Computed values

[hybrid DFT (HSE06)] Pd₂InGa (Cmmm): unit cell volume = 128.2 Å³, number of formula units Z = 2